tantalum tungsten carbide (TaWC) in P3m1 / PBE / formation energy: -0.3 eV/atom
Sc6OsTe2 in P-62m / r2SCAN / formation energy: -0.8 eV/atom
TaTiMo10 in I4/mmm / TPSS (remark: doubtful: it includes the strain energy of another functional's geometry) / formation energy: -0.1 eV/atom
cobalt molybdenum nitride (CoMoN₂) in P-6m2 / r2SCAN / formation energy: -0.2 eV/atom
scandium hafnium titanium nitride (Sc₂Hf₃Ti₇N₁₂) in P-3m1 / r2SCAN / formation energy: -2.0 eV/atom
IrFeSbO₆ in P-42₁m / r2SCAN / formation energy: -1.3 eV/atom
cesium magnesium carbide (Cs₆MgC₄₈) in P6/mmm / r2SCAN / formation energy: 0.0 eV/atom
Li2SiAs2 in P-4m2 / r2SCAN / formation energy: -0.3 eV/atom